r2SCAN+SOC predicts that Zr2B (No. 160) has a density of states within about 0.2 eV of the Fermi level of 0.659 states/eV per atom.

DFT-LDA gives Ni2AuCd (No. 123) (+1% uniaxial strain along [100]) a density of states within about 0.2 eV of the Fermi level of 0.646 states/eV per atom, a mean Fermi velocity of 3.800 10⁵ m/s, an energy relative to the unstrained cell of 0.304 meV/atom and a uniaxial stress, positive in tension of 0.721 GPa.

HISS predicts that MgY2ScP (P4/mmm) has a density of states within about 0.2 eV of the Fermi level of 0.667 states/eV per atom, a shear modulus (Hill average) of 44.67 GPa, a Young's modulus (Hill average) of 108.3 GPa, an elastic constant C11 of 152.3 GPa, an elastic constant C12 of 12.57 GPa and an elastic constant C13 of 21.82 GPa.

DFT (PBEsol) gives Sr3In4Ge2(1 1 0) surface (No. 12) (17.2 Å film) a density of states within about 0.2 eV of the Fermi level of 0.232 states/eV per atom.

HSE06 hybrid DFT gives W2Rh (Fd-3m) (on the lattice of Cr2Rh) a density of states within about 0.2 eV of the Fermi level of 0.423 states/eV per atom.

r2SCAN+rVV10+SOC gives η-AuSn4(0 1 0) surface (No. 68) (17.6 Å film) (remark: doubtful) a density of states within about 0.2 eV of the Fermi level of 0.466 states/eV per atom.

DFT (PBEsol) gives Mg4PdAu2 (No. 166) a density of states within about 0.2 eV of the Fermi level of 0.322 states/eV per atom.

DFT (PBEsol) gives the (10-11) surface of Sc4Pt2Ag (R-3m) (3.9 Å film) a density of states within about 0.2 eV of the Fermi level of 0.947 states/eV per atom.

DFT-LDA gives MgTaAu2 (No. 47) (on the lattice of MgTaIr2) a density of states within about 0.2 eV of the Fermi level of 0.601 states/eV per atom and a mean Fermi velocity of 5.099 10⁵ m/s.

HSEsol predicts that Zr3CoGe2(1 0 0) surface (No. 62) (16.0 Å film) has a density of states within about 0.2 eV of the Fermi level of 0.507 states/eV per atom.

LAK predicts that BaVCoP2 (No. 119) has a density of states within about 0.2 eV of the Fermi level of 0.383 states/eV per atom, a spin polarisation near the Fermi level of -14.39 % and a largest spin moment on one atom of 1.450 μB.

OFR2 gives W7Ge (No. 200) a density of states within about 0.2 eV of the Fermi level of 0.492 states/eV per atom.